Computed values

tetragonal VTi2CN2 [I4mm], point defect v(N)⁰ (next to 5 Ti and 1 V), 30-atom supercell | DFT-HSE06 | density of states N(E) averaged over approximately EF ± 0.4 eV 0.320 states/eV per atom
TaW3S8 [Imm2], Cl substituting for S (site 4 of 4), 1 in 16 | rev-vdW-DF2 | density of states N(E) averaged over approximately EF ± 0.4 eV 0.166 states/eV per atom
rhombohedral NiSr2Ge [R3m], point defect V(Sr)⁰ (site 1 of 2), 28-atom supercell | optPBE-vdW | density of states N(E) averaged over approximately EF ± 0.4 eV 0.873 states/eV per atom
In4AlGaAs2Sb4 [C222] | DFT-HSE06 | density of states N(E) averaged over approximately EF ± 0.4 eV 0.324 states/eV per atom
tetragonal In2Ni4Sr [I4/mcm] | DFT-HSE06 | density of states N(E) averaged over approximately EF ± 0.4 eV 0.540 states/eV per atom
trigonal ordered PtSe1.5Te0.5 [P3m1], point defect V(Pt)⁰ (site 2 of 4), 36-atom supercell | HISS | density of states N(E) averaged over approximately EF ± 0.4 eV 0.230 states/eV per atom
monoclinic Mo3VGe5Si3 [Pm], point defect Al(Ge) (site 1 of 5), 1-in-10 replacement | r2SCAN+SOC | density of states N(E) averaged over approximately EF ± 0.4 eV 0.346 states/eV per atom
monoclinic Sn3Cu4AgNi4 [Cm], point defect Ga(Sn) (next to 2 Ag, 6 Cu and 4 Ni), 1-in-9 replacement | DFT-r2SCAN | density of states N(E) averaged over approximately EF ± 0.4 eV 0.473 states/eV per atom